First-principles data

- CaFeGaO4 (Cmcm): r²SCAN+U n(Fe 3d) per atom summed over filled states 5.7, VBM-referenced center of mass of the occupied Fe 3d partial DOS -5.03 eV, n(Ga 4s) per atom summed over filled states 0.5, VBM-referenced center of mass of the occupied Ga 4s partial DOS -5.21 eV, n(Ga 4p) per atom summed over filled states 0.8, VBM-referenced center of mass of the occupied Ga 4p partial DOS -3.18 eV
- Zr3SbS8 (R-3m): r²SCAN+rVV10 n(Zr 4d) per atom summed over filled states 2.6, n(Sb 5s) per atom summed over filled states 1.6, centroid of the occupied Sb 5s PDOS (E_F = 0) -9.44 eV, n(Sb 5p) per atom summed over filled states 2.3, n(S 3p) per atom summed over filled states 4.6, centroid of the occupied S 3p PDOS (E_F = 0) -2.78 eV
- HfVSe4 (C2/m): r²SCAN+rVV10 n(Hf 5d) per atom summed over filled states 2.8, n(V 3d) per atom summed over filled states 3.7, centroid of the occupied V 3d PDOS (E_F = 0) -2.06 eV, n(Se 4p) per atom summed over filled states 4.4, centroid of the occupied Se 4p PDOS (E_F = 0) -2.72 eV
- CaCu6As4 (I4/mmm): DFT (r2SCAN) n(Cu 3d) per atom summed over filled states 9.7, centroid of the occupied Cu 3d PDOS (E_F = 0) -3.17 eV, n(As 4s) per atom summed over filled states 1.7, centroid of the occupied As 4s PDOS (E_F = 0) -11.89 eV, n(As 4p) per atom summed over filled states 4.2, centroid of the occupied As 4p PDOS (E_F = 0) -4.13 eV
- Y2Pt3InSi4 (P-4m2): DFT (r2SCAN) n(Y 4d) per atom summed over filled states 2.2, centroid of the occupied Y 4d PDOS (E_F = 0) -3.01 eV, n(Pt 5d) per atom summed over filled states 8.9, centroid of the occupied Pt 5d PDOS (E_F = 0) -4.69 eV, n(In 5s) per atom summed over filled states 0.9, centroid of the occupied In 5s PDOS (E_F = 0) -7.81 eV
- C18H18Eu2N2O22 (P-1): r²SCAN+rVV10 n(Eu 4f) per atom summed over filled states 6.2, VBM-referenced center of mass of the occupied Eu 4f partial DOS -0.89 eV, n(C 2p) per atom summed over filled states 2.3, VBM-referenced center of mass of the occupied C 2p partial DOS -5.66 eV, n(O 2p) per atom summed over filled states 4.7, VBM-referenced center of mass of the occupied O 2p partial DOS -3.33 eV
- Sr2YNi2AlO7 (Ima2): r²SCAN+U n(O 2p) per atom summed over filled states 5.2, VBM-referenced center of mass of the occupied O 2p partial DOS -3.18 eV
- C5H4NI (Fdd2): r²SCAN+rVV10 n(I 5p) per atom summed over filled states 4.9, VBM-referenced center of mass of the occupied I 5p partial DOS -1.06 eV